We ran r²SCAN on cubic CuBa<sub>2</sub>LiH<sub>6</sub> (space group Fm-3m, no. 225) and found that its electron effective mass m<sub>n</sub>* (density of states) is 0.53 m₀, its conduction band effective density of states N<sub>c</sub> at 300 K is 9.6e+18 cm⁻³, its splitting between the lowest and second-lowest conduction bands is 0.03 eV, its hole effective mass m<sub>p</sub>* is 0.32 m₀, its valence-band density-of-states effective mass is 0.65 m₀ and its N<sub>V</sub> (300 K) is 1.3e+19 cm⁻³. When monoclinic PaBeBa<sub>2</sub>S<sub>5</sub> (space group P2<sub>1</sub>, no. 4) is calculated with r²SCAN+rVV10, the electron effective mass m<sub>n</sub>* (density of states) is 0.76 m₀, the conduction band effective density of states N<sub>c</sub> at 300 K is 1.7e+19 cm⁻³, the gap to the next-higher conduction band in the same spin channel is 0.25 eV, the valence-band density-of-states effective mass is 18 m₀, the N<sub>V</sub> (300 K) is 1.9e+21 cm⁻³ and the E(VB) − E(VB−1) in the spin channel of the valence-band maximum is 0.00 eV. When orthorhombic GaSr<sub>4</sub>ON<sub>3</sub> (space group Pbca, no. 61) is calculated with r²SCAN, the electron effective mass m<sub>n</sub>* (density of states) is 0.31 m₀, the conduction band effective density of states N<sub>c</sub> at 300 K is 4.3e+18 cm⁻³, the splitting between the lowest and second-lowest conduction bands is 0.23 eV, the hole effective mass m<sub>p</sub>* is 1.0 m₀, the valence-band density-of-states effective mass is 2.5 m₀ and the N<sub>V</sub> (300 K) is 1e+20 cm⁻³. When monoclinic BeRaSiO<sub>4</sub> (space group Cm, no. 8) is calculated with r²SCAN, the electron effective mass m<sub>n</sub>* (density of states) is 0.44 m₀, the conduction band effective density of states N<sub>c</sub> at 300 K is 7.2e+18 cm⁻³, the splitting between the lowest and second-lowest conduction bands is 3.18 eV, the hole effective mass m<sub>p</sub>* is 2.0 m₀, the valence-band density-of-states effective mass is 5.6 m₀ and the N<sub>V</sub> (300 K) is 3.4e+20 cm⁻³. We ran r²SCAN+rVV10 on rhombohedral C<sub>3</sub>H<sub>18</sub>N<sub>3</sub>Na<sub>3</sub>O<sub>9</sub>S<sub>3</sub> (space group R-3, no. 148) and found that its electron effective mass m<sub>n</sub>* (density of states) is 16 m₀, its conduction band effective density of states N<sub>c</sub> at 300 K is 1.6e+21 cm⁻³, its splitting between the lowest and second-lowest conduction bands is 0.00 eV, its hole effective mass m<sub>p</sub>* is 38 m₀, its valence-band density-of-states effective mass is 15 m₀ and its N<sub>V</sub> (300 K) is 1.4e+21 cm⁻³. We ran r²SCAN+rVV10 on triclinic C<sub>22</sub>H<sub>22</sub>CuN<sub>8</sub>O<sub>4</sub> (space group P-1, no. 2) and found that its electron effective mass m<sub>n</sub>* (density of states) is 14 m₀, its conduction band effective density of states N<sub>c</sub> at 300 K is 1.4e+21 cm⁻³, its gap to the next-higher conduction band in the same spin channel is 0.68 eV, its energy of the opposite-spin conduction band minimum above the CBM is 0.67 eV, its valence-band density-of-states effective mass is 12 m₀ and its N<sub>V</sub> (300 K) is 1e+21 cm⁻³. When C24H40O6 (space group P-1) is calculated with r²SCAN+rVV10, the electron effective mass m<sub>n</sub>* (density of states) is 4.8 m₀, the conduction band effective density of states N<sub>c</sub> at 300 K is 2.6e+20 cm⁻³, the splitting between the lowest and second-lowest conduction bands is 0.05 eV, the hole effective mass m<sub>p</sub>* is 8.4 m₀, the valence-band density-of-states effective mass is 9.2 m₀ and the N<sub>V</sub> (300 K) is 7e+20 cm⁻³. When tetragonal Pu<sub>2</sub>SrRb<sub>2</sub>O<sub>7</sub> (space group I4/mmm, no. 139) is calculated with r²SCAN, the electron effective mass m<sub>n</sub>* (density of states) is 6.6 m₀, the conduction band effective density of states N<sub>c</sub> at 300 K is 4.3e+20 cm⁻³, the gap to the next-higher conduction band in the same spin channel is 0.07 eV, the hole effective mass m<sub>p</sub>* is 5.9 m₀, the valence-band density-of-states effective mass is 13 m₀ and the N<sub>V</sub> (300 K) is 1.2e+21 cm⁻³. When hexagonal octalithium silicate (space group P6<sub>3</sub>cm, no. 185) is calculated with r²SCAN, the electron effective mass m<sub>n</sub>* (density of states) is 0.65 m₀, the conduction band effective density of states N<sub>c</sub> at 300 K is 1.3e+19 cm⁻³, the splitting between the lowest and second-lowest conduction bands is 0.75 eV, the hole effective mass m<sub>p</sub>* is 7.9 m₀, the valence-band density-of-states effective mass is 12 m₀ and the N<sub>V</sub> (300 K) is 1.1e+21 cm⁻³. We ran r²SCAN on Cu3Ti2Ta2O12 (space group C2/m) and found that its electron effective mass m<sub>n</sub>* (density of states) is 3.4 m₀, its conduction band effective density of states N<sub>c</sub> at 300 K is 1.6e+20 cm⁻³, its gap to the next-higher conduction band in the same spin channel is 0.09 eV, its hole effective mass m<sub>p</sub>* is 2.9 m₀, its valence-band density-of-states effective mass is 4.0 m₀ and its N<sub>V</sub> (300 K) is 2e+20 cm⁻³. We ran r²SCAN+rVV10 on Na4NdSm3Se8 (space group R-3m) and found that its electron effective mass m<sub>n</sub>* (density of states) is 1.1 m₀, its conduction band effective density of states N<sub>c</sub> at 300 K is 2.9e+19 cm⁻³, its splitting between the lowest and second-lowest conduction bands is 0.00 eV, its hole effective mass m<sub>p</sub>* is 1.0 m₀, its valence-band density-of-states effective mass is 2.3 m₀ and its N<sub>V</sub> (300 K) is 9e+19 cm⁻³. We ran r²SCAN+U+rVV10 on trigonal Cr<sub>3</sub>SBr<sub>7</sub> (space group P3m1, no. 156) and found that its electron effective mass m<sub>n</sub>* (density of states) is 3.3 m₀, its conduction band effective density of states N<sub>c</sub> at 300 K is 1.5e+20 cm⁻³, its gap to the next-higher conduction band in the same spin channel is 0.00 eV, its energy of the opposite-spin conduction band minimum above the CBM is 1.17 eV, its hole effective mass m<sub>p</sub>* is 3.5 m₀ and its valence-band density-of-states effective mass is 4.8 m₀. When rhombohedral WSb<sub>3</sub>P<sub>6</sub>O<sub>24</sub> (space group R3, no. 146) is calculated with r²SCAN+U, the electron effective mass m<sub>n</sub>* (density of states) is 1.4 m₀, the conduction band effective density of states N<sub>c</sub> at 300 K is 4.2e+19 cm⁻³, the gap to the next-higher conduction band in the same spin channel is 0.53 eV, the energy of the opposite-spin conduction band minimum above the CBM is 0.53 eV, the hole effective mass m<sub>p</sub>* is 10 m₀ and the valence-band density-of-states effective mass is 8.4 m₀. When monoclinic Bi<sub>2</sub>CaO<sub>4</sub> (space group C2/c, no. 15) is calculated with r²SCAN, the electron effective mass m<sub>n</sub>* (density of states) is 1.1 m₀, the conduction band effective density of states N<sub>c</sub> at 300 K is 3e+19 cm⁻³, the splitting between the lowest and second-lowest conduction bands is 0.01 eV, the hole effective mass m<sub>p</sub>* is 6.8 m₀, the valence-band density-of-states effective mass is 5.5 m₀ and the N<sub>V</sub> (300 K) is 3.3e+20 cm⁻³. When Na6MnCl8 (space group Fm-3m) is calculated with r²SCAN+U, the electron effective mass m<sub>n</sub>* (density of states) is 13 m₀, the conduction band effective density of states N<sub>c</sub> at 300 K is 1.1e+21 cm⁻³, the gap to the next-higher conduction band in the same spin channel is 0.00 eV, the hole effective mass m<sub>p</sub>* is 4.4 m₀, the valence-band density-of-states effective mass is 4.6 m₀ and the N<sub>V</sub> (300 K) is 2.5e+20 cm⁻³. We ran r²SCAN on tetragonal Ag<sub>4</sub>NaF<sub>5</sub> (space group I4/m, no. 87) and found that its electron effective mass m<sub>n</sub>* (density of states) is 0.64 m₀, its conduction band effective density of states N<sub>c</sub> at 300 K is 1.3e+19 cm⁻³, its hole effective mass m<sub>p</sub>* is 9.5 m₀, its valence-band density-of-states effective mass is 22 m₀, its N<sub>V</sub> (300 K) is 2.6e+21 cm⁻³ and its splitting of the top two valence bands is 0.00 eV. We ran r²SCAN on orthorhombic MoZnBa<sub>2</sub>N<sub>4</sub> (space group Pmmn, no. 59) and found that its electron effective mass m<sub>n</sub>* (density of states) is 1.2 m₀, its conduction band effective density of states N<sub>c</sub> at 300 K is 3.2e+19 cm⁻³, its splitting between the lowest and second-lowest conduction bands is 0.83 eV, its hole effective mass m<sub>p</sub>* is 2.7 m₀, its valence-band density-of-states effective mass is 4.1 m₀ and its N<sub>V</sub> (300 K) is 2.1e+20 cm⁻³. We ran r²SCAN on orthorhombic Ce<sub>2</sub>LaLiN<sub>4</sub> (space group Cmcm, no. 63) and found that its electron effective mass m<sub>n</sub>* (density of states) is 1.4 m₀, its conduction band effective density of states N<sub>c</sub> at 300 K is 4.3e+19 cm⁻³, its splitting between the lowest and second-lowest conduction bands is 0.07 eV, its hole effective mass m<sub>p</sub>* is 1.2 m₀, its valence-band density-of-states effective mass is 2.3 m₀ and its N<sub>V</sub> (300 K) is 8.5e+19 cm⁻³. When tetragonal Sn<sub>2</sub>IrCoZr<sub>2</sub>Li<sub>2</sub> (space group P-4m2, no. 115) is calculated with r²SCAN, the electron effective mass m<sub>n</sub>* (density of states) is 2.7 m₀, the conduction band effective density of states N<sub>c</sub> at 300 K is 1.1e+20 cm⁻³, the splitting between the lowest and second-lowest conduction bands is 0.54 eV, the hole effective mass m<sub>p</sub>* is 1.3 m₀, the valence-band density-of-states effective mass is 2.3 m₀ and the N<sub>V</sub> (300 K) is 8.7e+19 cm⁻³. When monoclinic K<sub>3</sub>GeTe<sub>3</sub> (space group C2/c, no. 15) is calculated with r²SCAN+rVV10, the electron effective mass m<sub>n</sub>* (density of states) is 0.82 m₀, the conduction band effective density of states N<sub>c</sub> at 300 K is 1.9e+19 cm⁻³, the splitting between the lowest and second-lowest conduction bands is 0.00 eV, the hole effective mass m<sub>p</sub>* is 2.9 m₀, the valence-band density-of-states effective mass is 2.2 m₀ and the N<sub>V</sub> (300 K) is 8.4e+19 cm⁻³. When monoclinic CoCaP<sub>2</sub>O<sub>7</sub> (space group P2<sub>1</sub>/c, no. 14) is calculated with r²SCAN+U, the electron effective mass m<sub>n</sub>* (density of states) is 27 m₀, the conduction band effective density of states N<sub>c</sub> at 300 K is 3.6e+21 cm⁻³, the gap to the next-higher conduction band in the same spin channel is 0.00 eV, the hole effective mass m<sub>p</sub>* is 29 m₀, the valence-band density-of-states effective mass is 16 m₀ and the N<sub>V</sub> (300 K) is 1.7e+21 cm⁻³. We ran r²SCAN on monoclinic Ba<sub>2</sub>SnO<sub>8</sub>H<sub>8</sub> (space group P2<sub>1</sub>/c, no. 14) and found that its electron effective mass m<sub>n</sub>* (density of states) is 0.46 m₀, its conduction band effective density of states N<sub>c</sub> at 300 K is 7.8e+18 cm⁻³, its splitting between the lowest and second-lowest conduction bands is 1.01 eV, its hole effective mass m<sub>p</sub>* is 11 m₀, its valence-band density-of-states effective mass is 12 m₀ and its N<sub>V</sub> (300 K) is 1.1e+21 cm⁻³. We ran r²SCAN on monoclinic TlNa<sub>2</sub>K<sub>3</sub>F<sub>6</sub> (space group C2/m, no. 12) and found that its electron effective mass m<sub>n</sub>* (density of states) is 5.2 m₀, its conduction band effective density of states N<sub>c</sub> at 300 K is 3e+20 cm⁻³, its splitting between the lowest and second-lowest conduction bands is 0.91 eV, its hole effective mass m<sub>p</sub>* is 3.5 m₀, its valence-band density-of-states effective mass is 6.5 m₀ and its N<sub>V</sub> (300 K) is 4.1e+20 cm⁻³. We ran r²SCAN+rVV10 on monoclinic HfInAgTe<sub>3</sub> (space group P2<sub>1</sub>/m, no. 11) and found that its electron effective mass m<sub>n</sub>* (density of states) is 1.3 m₀, its conduction band effective density of states N<sub>c</sub> at 300 K is 3.8e+19 cm⁻³, its splitting between the lowest and second-lowest conduction bands is 0.09 eV, its hole effective mass m<sub>p</sub>* is 0.52 m₀, its valence-band density-of-states effective mass is 1.0 m₀ and its N<sub>V</sub> (300 K) is 2.6e+19 cm⁻³. When orthorhombic lithium aluminum selenide (space group Pna2<sub>1</sub>, no. 33) is calculated with r²SCAN, the electron effective mass m<sub>n</sub>* (density of states) is 0.30 m₀, the conduction band effective density of states N<sub>c</sub> at 300 K is 4.1e+18 cm⁻³, the splitting between the lowest and second-lowest conduction bands is 0.50 eV, the hole effective mass m<sub>p</sub>* is 1.3 m₀, the valence-band density-of-states effective mass is 1.6 m₀ and the N<sub>V</sub> (300 K) is 5.3e+19 cm⁻³. We ran r²SCAN+rVV10 on orthorhombic AgCsSiAs<sub>2</sub> (space group Cmme, no. 67) and found that its electron effective mass m<sub>n</sub>* (density of states) is 0.32 m₀, its conduction band effective density of states N<sub>c</sub> at 300 K is 4.6e+18 cm⁻³, its splitting between the lowest and second-lowest conduction bands is 1.05 eV, its hole effective mass m<sub>p</sub>* is 0.32 m₀, its valence-band density-of-states effective mass is 0.70 m₀ and its N<sub>V</sub> (300 K) is 1.5e+19 cm⁻³. We ran r²SCAN+U on monoclinic UAcSr<sub>2</sub>O<sub>6</sub> (space group P2<sub>1</sub>/c, no. 14) and found that its electron effective mass m<sub>n</sub>* (density of states) is 3.1 m₀, its conduction band effective density of states N<sub>c</sub> at 300 K is 1.4e+20 cm⁻³, its gap to the next-higher conduction band in the same spin channel is 0.00 eV, its energy of the opposite-spin conduction band minimum above the CBM is 0.17 eV, its valence-band density-of-states effective mass is 27 m₀ and its N<sub>V</sub> (300 K) is 3.5e+21 cm⁻³. We ran r²SCAN+rVV10 on Rb2KCeCl8 (space group P-1) and found that its electron effective mass m<sub>n</sub>* (density of states) is 32 m₀, its conduction band effective density of states N<sub>c</sub> at 300 K is 4.6e+21 cm⁻³, its gap to the next-higher conduction band in the same spin channel is 0.15 eV, its energy of the opposite-spin conduction band minimum above the CBM is 0.00 eV, its hole effective mass m<sub>p</sub>* is 12 m₀ and its valence-band density-of-states effective mass is 6.0 m₀. We ran r²SCAN on AgTaO3 (space group R3c) and found that its electron effective mass m<sub>n</sub>* (density of states) is 1.8 m₀, its conduction band effective density of states N<sub>c</sub> at 300 K is 6.2e+19 cm⁻³, its splitting between the lowest and second-lowest conduction bands is 1.10 eV, its hole effective mass m<sub>p</sub>* is 2.7 m₀, its valence-band density-of-states effective mass is 8.1 m₀ and its N<sub>V</sub> (300 K) is 5.7e+20 cm⁻³. When tetragonal AgPS<sub>3</sub> (space group P4<sub>2</sub>/mnm, no. 136) is calculated with r²SCAN+rVV10, the electron effective mass m<sub>n</sub>* (density of states) is 3.4 m₀, the conduction band effective density of states N<sub>c</sub> at 300 K is 1.5e+20 cm⁻³, the splitting between the lowest and second-lowest conduction bands is 0.00 eV, the hole effective mass m<sub>p</sub>* is 2.4 m₀, the valence-band density-of-states effective mass is 5.1 m₀ and the N<sub>V</sub> (300 K) is 2.9e+20 cm⁻³. When triclinic C<sub>26</sub>H<sub>38</sub>CuN<sub>4</sub>O<sub>8</sub> (space group P1, no. 1) is calculated with r²SCAN+rVV10, the electron effective mass m<sub>n</sub>* (density of states) is 12 m₀, the conduction band effective density of states N<sub>c</sub> at 300 K is 1e+21 cm⁻³, the gap to the next-higher conduction band in the same spin channel is 1.79 eV, the energy of the opposite-spin conduction band minimum above the CBM is 1.79 eV, the valence-band density-of-states effective mass is 8.8 m₀ and the N<sub>V</sub> (300 K) is 6.6e+20 cm⁻³. When monoclinic CuNa<sub>2</sub>F<sub>4</sub> (space group P2<sub>1</sub>/c, no. 14) is calculated with r²SCAN, the electron effective mass m<sub>n</sub>* (density of states) is 7.3 m₀, the conduction band effective density of states N<sub>c</sub> at 300 K is 4.9e+20 cm⁻³, the gap to the next-higher conduction band in the same spin channel is 0.00 eV, the energy of the opposite-spin conduction band minimum above the CBM is 2.60 eV, the hole effective mass m<sub>p</sub>* is 11 m₀ and the valence-band density-of-states effective mass is 9.5 m₀.